Computed values

| Crystal | Space group | System | Functional | Static permittivity entered in the AMSET transport calculation | Effective polar optical phonon energy ħω_po [meV] |
|---|---|---|---|---|---|
| Pb7Bi4Te13 | P-1 | temperature: 600, carriers: electrons, doping: 19 | phonons at Γ and the response to a field (r2SCAN+rVV10) | 144.8 | 14 |
| Mg2CdZn2Te5 | C2 | temperature: 900, bands: hse06, carriers: holes, doping: 19 | phonons at Γ and the response to a field (r2SCAN+rVV10) | 9.0 | 26 |
| Cu2BeSiSe4 | I-42m | - | phonons at Γ and the response to a field (r2SCAN) | 9.8 | 48 |
| AgAuSb2Te2 | Cc | temperature: 600, bands: hse06, carriers: holes, doping: 19 | phonons at Γ and the response to a field (r2SCAN+rVV10) | 33.6 | 12 |